r²SCAN+SOC run on Zr2TaRu6In3 [Cmmm, No. 65] finished: conventional cell volume = 397.6 Å³, number of atoms in the cell = 24
r2SCAN run on VWSi4 [Cmmm, No. 65] finished: unit cell volume (12 atoms) = 156.6 Å³, volume per atom = 13.05 Å³
r²SCAN+rVV10 run on Al4Sb3As [P-43m, No. 215] finished: unit cell volume = 219.8 Å³, number of formula units Z = 1, volume per atom = 27.48 Å³
r²SCAN+rVV10 run on Na4Se5S [Cm, No. 8] finished: conventional cell volume = 474.2 Å³, number of atoms in the cell = 20
LDA run on LaIrSi3 [I4mm] finished: unit cell volume = 175.2 Å³, number of atoms in the cell = 10
MACE-MPA-0+D3(BJ) (machine-learned potential) run on SiO2 [Cmce] finished: volume of the unit cell (Z = 16) = 834.6 Å³, volume per atom = 17.39 Å³
r²SCAN+rVV10 run on Si2CO2 [P21] finished: volume of the conventional unit cell = 934.4 Å³, number of formula units Z = 16, volume per atom = 11.68 Å³
PBE run on GdGa2 [P6/mmm, No. 191] finished: unit-cell volume (Z = 1) = 65.01 Å³
MACE-MPA-0 (machine-learned potential) run on Co9InSn2 [P-3m1, No. 164] finished: cell volume V = 156.8 Å³, number of atoms in the cell = 12
r2SCAN run on MgMnCo4Au2N2 [I4/mmm] finished: unit cell volume = 236.9 Å³, number of atoms in the cell = 20
LDA run on TiMo [Cmmm, No. 65] finished: cell volume (4 atoms) = 60.05 Å³
PBE run on HgPbSSe [R3m, No. 160] finished: volume of the conventional unit cell (hexagonal axes) = 310.5 Å³, number of atoms in the cell = 12
PBEsol run on NaC [Fm-3m] finished: unit cell volume (Z = 4) = 125.3 Å³, volume per atom = 15.66 Å³
r2SCAN run on Sc2Co2Si [C2/c, No. 15] finished: cell volume = 300.3 Å³, number of atoms in the cell = 20
r2SCAN run on V2NiGa [Immm, No. 71] finished: cell volume V (Z = 2) = 102.5 Å³
r2SCAN run on LiAcSbH [P3m1, No. 156] finished: conventional cell volume (4 atoms) = 85.00 Å³, volume per atom = 21.25 Å³
r2SCAN run on Li2MgSnS4 [I-4, No. 82] finished: cell volume (16 atoms) = 356.5 Å³
rVV10 run on B4PN3 [Imm2, No. 44] finished: unit cell volume (Z = 2) = 177.5 Å³
r2SCAN run on Ag7Pt [C2/m, No. 12] finished: volume of the unit cell = 271.1 Å³, number of atoms in the cell = 16
r2SCAN run on HfBi2 [P4/nmm] finished: unit cell volume (Z = 2) = 162.3 Å³
SCAN run on diamond cubic Sn finished: cell volume V (8 atoms) = 278.9 Å³, volume per atom = 34.86 Å³
PBEsol run on rock-salt ZnS [Fm-3m] finished: unit cell volume = 126.6 Å³, number of formula units Z = 4
r2SCAN run on B2 YIn [Pm-3m] finished: unit cell volume = 52.92 Å³, number of formula units Z = 1, volume per atom = 26.46 Å³
PBEsol run on BaSrAg2Se3 [Cm, No. 8] finished: conventional cell volume = 729.2 Å³, number of atoms in the cell = 28
r²SCAN+U+rVV10 run on CoPO2Cl3 [P21/c, No. 14] finished: unit cell volume (Z = 4) = 560.6 Å³, volume per atom = 20.02 Å³
r2SCAN run on BaAl2TiO6 [P4/mmm, No. 123] finished: unit cell volume (Z = 1) = 102.8 Å³
rev-vdW-DF2 run on CdCl2 [P-3m1, No. 164] finished: unit cell volume = 74.78 Å³, number of atoms in the cell = 3
WC run on KTaP2 [I-42d] finished: conventional cell volume (Z = 4) = 484.4 Å³
MACE-MPA-0 (machine-learned potential) run on WTa5Al2 [P-4m2] finished: unit cell volume = 135.8 Å³, number of atoms in the cell = 8
SevenNet-l3i5+D3(BJ) (machine-learned potential) run on Rb2LaInO4 [P2/m] finished: cell volume V (8 atoms) = 140.8 Å³, volume per atom = 17.60 Å³
r2SCAN run on Ti2Ir3Au [P4/nmm] finished: volume of the conventional unit cell (12 atoms) = 184.1 Å³, volume per atom = 15.34 Å³
N12 run on CdSn3S3Te [R3m] finished: conventional cell volume (hexagonal axes) = 755.2 Å³, number of formula units Z = 3